DFT results

At the PBEsol level, CaV2S4 (Pnma) shows a unit cell volume of 487.4 Å³ and a number of atoms in the cell of 28.
According to rev-vdW-DF2, Nb1 O5 V1 (P2₁/m) has a unit cell volume (14 atoms) of 171.6 Å³.
According to PBE, B4 Cr3 Ga1 (Pmmm) has a volume of the unit cell (Z = 1) of 70.37 Å³.
At the GFN1-xTB (tight binding) level, N1 Ti3 (R3̄c) shows a unit cell volume (hexagonal axes, 24 atoms) of 328.6 Å³.
According to r2SCAN, Al1 Ba1 La1 O6 Ti1 (F4̄3m) has a volume of the unit cell of 472.6 Å³, a number of formula units Z of 4 and a volume per atom of 11.82 Å³.
According to r2SCAN+rVV10, Au1 Ba1 Pt1 (P6₃/mmc) has a cell volume V of 159.1 Å³ and a number of atoms in the cell of 6.
At the HSE06 level, GaAl3As2Sb2 (Cm) shows a unit cell volume of 415.0 Å³, a number of formula units Z of 2 and a volume per atom of 25.93 Å³.
At the WC level, Cu1 Ga1 Pt2 (Pmmm) shows a volume of the unit cell of 55.85 Å³, a number of formula units Z of 1 and a volume per atom of 13.96 Å³.
At the optB86b-vdW level, Pd1 S5 Si2 (Amm2) shows a unit cell volume (Z = 2) of 349.1 Å³.
At the PBEsol level, S1 Se1 Sn2 (Pmmn) shows a unit cell volume of 198.2 Å³ and a number of atoms in the cell of 8.
According to r2SCAN+rVV10, Zr3TiNb2Ge4 (Amm2) has a volume of the unit cell of 356.2 Å³, a number of formula units Z of 2 and a volume per atom of 17.81 Å³.
At the r2SCAN+rVV10 level, WTeSe (C2/m) shows a unit cell volume (12 atoms) of 287.2 Å³.
At the vdW-DF-cx level, Ca1 F6 In1 Na1 (P3) shows a volume of the conventional unit cell of 106.2 Å³, a number of atoms in the cell of 9 and a volume per atom of 11.79 Å³.
According to PBE+D3, Al1 As1 B1 N1 (P6̄m2) has a unit cell volume (4 atoms) of 63.21 Å³.
At the r2SCAN level, Mg4 N6 Nb1 Ta1 (C2) shows a volume of the unit cell of 294.0 Å³, a number of atoms in the cell of 24 and a volume per atom of 12.25 Å³.
According to HSE06, Cr1 Cu3 Se2 Te2 (Cmm2) has a conventional cell volume of 399.8 Å³ and a number of formula units Z of 2.
According to r2SCAN, Al2 B9 La2 (I4/mmm) has a unit cell volume of 634.9 Å³ and a number of atoms in the cell of 52.
At the r2SCAN level, Mg2 Rh1 Si1 (F4̄3m) shows a cell volume V of 237.8 Å³, a number of formula units Z of 4 and a volume per atom of 14.86 Å³.
According to PBEsol, Mn4 Mo5 Ta1 (P4/mmm) has a volume of the unit cell of 137.5 Å³ and a number of formula units Z of 1.
At the PBEsol level, As3 In8 P4 Sb1 (P3m1) shows a volume of the conventional unit cell of 440.0 Å³ and a number of formula units Z of 1.
At the PBE level, Cu1 In1 O1 (Cmme) shows a unit cell volume of 225.1 Å³ and a number of formula units Z of 4.
At the r2SCAN level, Al2 Fe1 Nb6 (P6̄2m) shows a unit cell volume of 152.1 Å³, a number of formula units Z of 1 and a volume per atom of 16.90 Å³.
According to r2SCAN, Hf1 Li2 S6 Sc2 (C2/m) has a unit cell volume (22 atoms) of 431.4 Å³.
According to r2SCAN, Cs2 Mg1 Pb1 S2 Se2 (C2) has a conventional cell volume (16 atoms) of 520.6 Å³ and a volume per atom of 32.54 Å³.